Calculated properties

body-centered cubic radium by r2SCAN → L* (CIELAB colour) 84, redness (a*) -8, color parameter b* 3, C*$_{ab}$ 8
CaMoRuP$_{2}$ in I$\bar{4}$m2 by r2SCAN → L* (CIELAB colour) 71, redness (a*) -2, color parameter b* -1, C*$_{ab}$ 2
Mg3InAl in Pnma by r2SCAN → L* (CIELAB colour) 94, redness (a*) 0.00, color parameter b* 0.00, C*$_{ab}$ 0.00
Hf$_{2}$ZrPd$_{4}$Si$_{4}$ in Immm by r2SCAN → L* (CIELAB colour) 74, redness (a*) 3, color parameter b* -2, C*$_{ab}$ 3